Ag2ZrBr6 [R-3] | r2SCAN+D4 | conventional cell volume (hexagonal axes): 783.8 Å³ | number of atoms in the cell: 27
orthorhombic ClLu3O4 [Cmcm, #63] | r²SCAN | volume of the conventional unit cell (Z = 4): 508.2 Å³
As4SeS [P-3m1] | rVV10 | cell volume: 272.5 Å³ | number of formula units Z: 2
rhombohedral AsGe3LiTe5 [R3m, #160] | r2SCAN+rVV10 | cell volume V (hexagonal axes, 30 atoms): 787.2 Å³ | volume per atom: 26.24 Å³
tetragonal ordered W0.75Mo0.25O3 [I4mm, #107] | HSE | unit cell volume: 445.5 Å³ | number of atoms in the cell: 32 | volume per atom: 13.92 Å³
Ni4CuIn5 [P4/m] | GGA-PBEsol | unit cell volume: 151.8 Å³ | number of atoms in the cell: 10
rhombohedral Cd3HgSTe3 [R3m, #160] | Stillinger-Weber (force field) | volume of the conventional unit cell (hexagonal axes): 755.3 Å³ | number of formula units Z: 3 | volume per atom: 31.47 Å³
tetragonal Al2Cu2NiPtTa2 [P-4m2, #115] | r²SCAN | unit cell volume (Z = 1): 113.6 Å³ | volume per atom: 14.20 Å³
L11 AgPt | HSE | unit-cell volume (hexagonal axes, Z = 3): 96.28 Å³ | volume per atom: 16.05 Å³
triclinic Lu3O24SiTaV7 [P1, #1] | HSE | unit cell volume (Z = 1): 413.6 Å³
tetragonal Ga2GeTe [I-42d, #122] | r2SCAN-L | volume of the conventional unit cell (Z = 4): 427.0 Å³
trigonal AlO6Ru2 [P321, #150] | r²SCAN | conventional cell volume: 264.9 Å³ | number of formula units Z: 3 | volume per atom: 9.810 Å³
Sr2Sn [Fm-3m] | PET-MAD-S 1.6 (machine-learned potential) | cell volume V (Z = 4): 517.2 Å³
Ca3Ni8Pt [R-3m] | r²SCAN | conventional cell volume (hexagonal axes, Z = 3): 527.0 Å³
monoclinic Ga2HgSe2Te2 [C2, #5] | r2SCAN+rVV10 | volume of the conventional unit cell: 402.4 Å³ | number of formula units Z: 2
hexagonal Cu4Ga2Ti3 [P-62m, #189] | HSE12s | volume of the conventional unit cell: 129.2 Å³ | number of atoms in the cell: 9
cubic CdK2NpO6 [Fm-3m, #225] | r²SCAN | unit cell volume: 603.2 Å³ | number of atoms in the cell: 40 | volume per atom: 15.08 Å³
rhombohedral Fe4Si3Sn [R3, #146] | PET-OMat-S (machine-learned potential) | unit cell volume (hexagonal axes): 297.4 Å³ | number of formula units Z: 3 | volume per atom: 12.39 Å³
cubic AgAlPtRu [F-43m, #216] | r²SCAN (remark: doubtful) | volume of the unit cell (Z = 4): 243.6 Å³
HgGaBSe4 [Pc] | r2SCAN+rVV10 | cell volume: 311.9 Å³ | number of atoms in the cell: 14
hexagonal CaSnZn [P63mc, #186] | r2SCAN+rVV10 | volume of the conventional unit cell: 139.3 Å³ | number of formula units Z: 2
monoclinic CF2La4N [P2/m, #10] | r²SCAN | conventional cell volume: 151.5 Å³ | number of formula units Z: 1
orthorhombic ILuS [Pmmn, #59] | rev-vdW-DF2 | cell volume V: 193.0 Å³ | number of atoms in the cell: 6
rhombohedral AlSc2Zn16 [R3m, #160] | r²SCAN | volume of the conventional unit cell (hexagonal axes, 57 atoms): 853.3 Å³ | volume per atom: 14.97 Å³
VN [Fm-3m] | PBEsol+U | unit cell volume (8 atoms): 68.15 Å³
monoclinic BiHfO4SSb [P21/c, #14] | r2SCAN+rVV10 | unit cell volume (Z = 4): 481.6 Å³
orthorhombic CoCuPt8 [Cmmm, #65] | HSE (remark: doubtful) | volume of the unit cell (20 atoms): 293.8 Å³ | volume per atom: 14.69 Å³
hcp elemental silver | GGA-PBEsol | volume of the conventional unit cell (2 atoms): 33.28 Å³ | volume per atom: 16.64 Å³
LaY3Al4O12 [Im-3m] | SevenNet-0+D3(BJ) (machine-learned potential) | unit cell volume: 410.2 Å³ | number of atoms in the cell: 40
Rh5Al3 [Cmmm] | r2SCAN+SOC | unit cell volume: 216.3 Å³ | number of atoms in the cell: 16 | volume per atom: 13.52 Å³
orthorhombic BeCu2Se4Si [Fmm2, #42] | BEEF-vdW | volume of the conventional unit cell (Z = 4): 660.1 Å³
InBi [Fm-3m] | RPBE | volume of the conventional unit cell (8 atoms): 261.3 Å³